formula & space group & case & functional & result \\
\hline
LiSr$_{3}$IrO$_{6}$ & C2/c, No. 15 & - & r2SCAN & average QTAIM atomic volume of Li 3.4 Å^3; average QTAIM atomic volume of Sr 16.1 Å^3; average QTAIM atomic volume of Ir 10.9 Å^3; average QTAIM atomic volume of O 14.4 Å^3 \\
Co$_{2}$NiInN & P4/mmm, No. 123 & - & r2SCAN & spectral position of the reflectivity minimum 450 nm; reflectivity at the dip wavelength 38 % \\
Li2HfZrPt2Ga2 & P-4m2 & - & r²SCAN shifted to the HSE06 gap & computed absorption threshold measured from the band-gap energy 0.63 eV; threshold energy for direct absorption of 10 per micrometer 2.50 eV; coefficient of direct absorption for 589 nm light 0.081 per μm; theoretical maximum power conversion efficiency of a 0.5 μm thick solar cell from direct absorption 11.0 % \\
Bi$_{2}$MnScO$_{6}$ & C2/c, No. 15 & - & HSE06 & cell volume per atom 13.1 Å3/atom \\
CaScSn$_{2}$ & Amm2, No. 38 & - & r2SCAN & computed E$_{g}$ 0.00 eV \\
PdTeI & P4$_{2}$/mmc, No. 131 & - & r²SCAN+rVV10 & reflectance (λ = 450 nm) 50 %; reflectance (λ = 550 nm) 51 %; reflectance (λ = 633 nm) 56 %; reflectance (λ = 650 nm) 57 % \\
C$_{8}$H$_{8}$O$_{3}$ & Cc, No. 9 & - & r²SCAN+rVV10 & energy above the convex hull 190 meV/atom; atomisation energy per atom 5.03 eV/atom; density ρ 1.47 g cm⁻³ \\
Y2BiTe & Fd-3m & - & TM & DOS near E$_{F}$ (about ±0.4 eV) 0.425 states/eV per atom \\
Co$_{2}$CuGe$_{2}$ & Pmma, No. 51 & - & r2SCAN & density ρ 8.62 g cm⁻³; E$_{hull}$ (compound itself excluded from the hull) 25 meV/atom; atomisation energy per atom 4.28 eV/atom; total density of states (TDOS) at E$_{F}$ 0.41 per eV per atom \\
SiSn & I$\bar{4}$, No. 82 & - & LMBJ & electron effective mass m* 0.16 m0 \\
Y$_{5}$Ga$_{2}$Si$_{2}$ & Cmce, No. 64 & - & r2SCAN & CIELAB lightness 74; CIELAB red-green coordinate a* 1; b* (CIELAB color) 4; C* (CIELAB color) 4 \\
Zn2Sn3O8 & C2/m & electrons & r²SCAN+SOC & Seebeck coefficient at 300 K and a carrier concentration of 1e+18 cm⁻³ -314 μV K⁻¹; Seebeck coefficient at 300 K and a carrier concentration of 1e+19 cm⁻³ -136 μV K⁻¹; Seebeck coefficient at 300 K and a carrier concentration of 1e+20 cm⁻³ -36 μV K⁻¹ \\